We ran r2SCAN with HSE06 band edges on a H interstitial (H_i) in Ca1 Hf1 O7 Ti2 (space group P-1, no. 2) (remark: further charges may be stable) and found that its (+1/-1) level relative to the valence band maximum is 3.85 eV and its (+1/-1) level's depth below the conduction band minimum is 0.78 eV. When amorphous hafnium lanthanum yttrium oxynitride (La/(Hf+La+Y) = 0.23, Y/(Hf+La+Y) = 0.07, N/(N+O) = 0.43) is calculated with r2SCAN+rVV10 (remark: a learned potential made the glass), the harmonic lattice specific heat C_V at 500 K is 0.306 J/g·K and the harmonic lattice specific heat C_V at 600 K is 0.315 J/g·K. We ran r2SCAN with HSE06 band edges on a Si-for-Al substitution (Si_Al) in ordered Ga1.5Al0.5O3 (space group P-1, no. 2) (in the growth environment that most promotes this defect) and found that its ΔH_f (E_F = E_VBM + E_g/2) is 0.04 eV. When Mg5 Nb1 O6 (space group C2/m, no. 12) is calculated with HSE, the E_f is -2.32 eV/atom. When ordered Hf0.75Ti0.25O2 (space group R-3m, no. 166) (P = 4 GPa) is calculated with HSE, the cell parameter a is 3.508 Å, the lattice parameter c is 34.01 Å, the density is 9.776 g/cm³, the mean NN distance is 2.109 Å, the distance from oxygen to the closest atom in its first coordination shell is 2.014 Å and the maximum distance from O to its first-shell neighbors is 2.463 Å. We ran PET-OMat-S (machine-learned potential) on BaAuGe2 (space group R-3m) and found that its frequency of the lowest Γ-point optical mode (negative values denote imaginary frequencies) is 76.80 cm-1. When Cu5 Pt5 Sr2 (space group Pmmm, no. 47) is calculated with r²SCAN, the unscreened free-carrier plasma energy ħω_p is 4.04 eV, the smallest eigenvalue of the unscreened plasma frequency tensor is 3.63 eV, the plasmonic figure of merit −ε′/ε″ at 633 nm is 0.15, the solar absorptance α_s (opaque) is 41 %, the luminous transmittance of a 10 nm thick film is 21 % and the spectral width of the indefinite-permittivity range is 0.00 eV. When ordered Cs1.5Na0.5Te (space group Ibam, no. 72) is calculated with HSE, the calculated E_g is 2.64 eV.